Computed values

Formula; Space group; Functional; Remark; Result
Y3Ru4Ga4; Immm; r2SCAN; -; "convex hull distance ΔE_hull 85 meV atom⁻¹; cohesive energy per atom 4.93 eV atom⁻¹; D(E_F) 0.57 per eV per atom; unenhanced Sommerfeld coefficient γ 14.9 mJ/(mol K²); ρ 7.76 g/cm^3"
PdAuAl4; P4/mmm; r2SCAN; -; "convex hull distance ΔE_hull 12 meV atom⁻¹; cohesive energy per atom 4.21 eV atom⁻¹; D(E_F) 0.35 per eV per atom; unenhanced Sommerfeld coefficient γ 4.92 mJ/(mol K²); ρ 6.45 g/cm^3; formation energy with SOC -0.587 eV atom⁻¹"
Y3Rh2Ge2; Pbcm; r2SCAN; -; "convex hull distance ΔE_hull 7 meV atom⁻¹; cohesive energy per atom 5.43 eV atom⁻¹; D(E_F) 0.58 per eV per atom; unenhanced Sommerfeld coefficient γ 9.59 mJ/(mol K²); ρ 7.13 g/cm^3"
Sc3Pd2; P4/mbm; r2SCAN; -; "convex hull distance ΔE_hull 56 meV atom⁻¹; cohesive energy per atom 4.76 eV atom⁻¹; D(E_F) 0.69 per eV per atom; unenhanced Sommerfeld coefficient γ 8.15 mJ/(mol K²); ρ 5.83 g/cm^3"
LaScTiIr2; I-4m2; r2SCAN; -; "convex hull distance ΔE_hull 52 meV atom⁻¹; cohesive energy per atom 6.23 eV atom⁻¹; D(E_F) 0.78 per eV per atom; unenhanced Sommerfeld coefficient γ 9.20 mJ/(mol K²); ρ 9.75 g/cm^3; formation energy with SOC -0.847 eV atom⁻¹"
BaCrC; P4/nmm; r2SCAN+rVV10; -; "convex hull distance ΔE_hull 111 meV atom⁻¹; cohesive energy per atom 4.53 eV atom⁻¹; D(E_F) 0.44 per eV per atom; unenhanced Sommerfeld coefficient γ 3.09 mJ/(mol K²); ρ 5.03 g/cm^3"
MgZrPt2Al2; P-3m1; r2SCAN; -; "convex hull distance ΔE_hull 68 meV atom⁻¹; cohesive energy per atom 5.29 eV atom⁻¹; D(E_F) 0.45 per eV per atom; unenhanced Sommerfeld coefficient γ 6.42 mJ/(mol K²); ρ 9.27 g/cm^3; formation energy with SOC -0.953 eV atom⁻¹"
W2CuAl5; P4/mmm; r2SCAN; -; "convex hull distance ΔE_hull 30 meV atom⁻¹; cohesive energy per atom 4.89 eV atom⁻¹; D(E_F) 0.09 per eV per atom; unenhanced Sommerfeld coefficient γ 1.76 mJ/(mol K²); ρ 8.12 g/cm^3; formation energy with SOC -0.153 eV atom⁻¹"
PdAgAu; I4mm; r2SCAN; -; "convex hull distance ΔE_hull 22 meV atom⁻¹; cohesive energy per atom 3.56 eV atom⁻¹; D(E_F) 0.36 per eV per atom; unenhanced Sommerfeld coefficient γ 2.58 mJ/(mol K²); ρ 13.81 g/cm^3; formation energy with SOC -0.099 eV atom⁻¹"
W2CoNiP4; P-3m1; r2SCAN; -; "convex hull distance ΔE_hull 0.0 meV atom⁻¹; cohesive energy per atom 5.37 eV atom⁻¹; D(E_F) 0.34 per eV per atom; unenhanced Sommerfeld coefficient γ 6.32 mJ/(mol K²); ρ 9.56 g/cm^3; formation energy with SOC -0.490 eV atom⁻¹"
Ca2RhGa; P21/m; r2SCAN; -; "convex hull distance ΔE_hull 39 meV atom⁻¹; cohesive energy per atom 3.66 eV atom⁻¹; D(E_F) 0.51 per eV per atom; unenhanced Sommerfeld coefficient γ 4.76 mJ/(mol K²); ρ 4.28 g/cm^3"
NbW; Cmmm; r2SCAN; -; "convex hull distance ΔE_hull 18 meV atom⁻¹; cohesive energy per atom 7.24 eV atom⁻¹; D(E_F) 0.60 per eV per atom; unenhanced Sommerfeld coefficient γ 2.84 mJ/(mol K²); ρ 13.72 g/cm^3; formation energy with SOC -0.033 eV atom⁻¹"
Ca4Pd2PtAg; R-3m; r2SCAN; -; "convex hull distance ΔE_hull 30 meV atom⁻¹; cohesive energy per atom 3.79 eV atom⁻¹; D(E_F) 0.23 per eV per atom; unenhanced Sommerfeld coefficient γ 4.32 mJ/(mol K²); ρ 6.34 g/cm^3; formation energy with SOC -0.639 eV atom⁻¹"
CaPdGa; Pbcm; r2SCAN; -; "convex hull distance ΔE_hull 27 meV atom⁻¹; cohesive energy per atom 3.75 eV atom⁻¹; D(E_F) 0.35 per eV per atom; unenhanced Sommerfeld coefficient γ 2.46 mJ/(mol K²); ρ 5.85 g/cm^3"
PrRe4Si2; Cmmm; r2SCAN; 4f levels left out; "convex hull distance ΔE_hull 10 meV atom⁻¹; D(E_F) 0.61 per eV per atom; unenhanced Sommerfeld coefficient γ 10.15 mJ/(mol K²); ρ 12.97 g/cm^3; formation energy with SOC -0.446 eV atom⁻¹"
V5Ge2Si; I4/mcm; r2SCAN; -; "convex hull distance ΔE_hull 0.0 meV atom⁻¹; cohesive energy per atom 4.98 eV atom⁻¹; D(E_F) 0.46 per eV per atom; unenhanced Sommerfeld coefficient γ 8.72 mJ/(mol K²); ρ 6.62 g/cm^3"